1. sodium vanadium oxide (NaV$_2$O$_4$) [C2/c, monoclinic]: r²SCANh lattice parameter a 11.736 Å, lattice parameter b 5.783 Å, unit-cell edge length c 5.069 Å, lattice angle β 108.17 degrees
2. potassium silver oxide (KAgO$_2$) [Cmcm, orthorhombic]: r²SCAN lattice parameter a 4.146 Å, lattice parameter b 12.15 Å, unit-cell edge length c 5.920 Å, mass density 3.984 g/cm³, mean nearest-neighbor separation 2.166 Å
3. PbSnTeSe [Pmm2, orthorhombic], -0.5% [100] uniaxial strain: HSE06 lattice parameter a 4.391 Å, lattice parameter b 6.282 Å, unit-cell edge length c 9.131 Å, mass density 7.021 g/cm³, mean nearest-neighbor separation 2.999 Å, minimum first-shell distance around Te 3.066 Å
4. palladium nickel germanide (PdNiGe$_2$) [P2$_1$/m, monoclinic], at a pressure of 6 GPa: r²SCAN lattice parameter a 5.488 Å, lattice parameter b 3.469 Å, unit-cell edge length c 5.966 Å, mass density 9.077 g/cm³, mean nearest-neighbor separation 2.370 Å, minimum first-shell distance around Pd 2.476 Å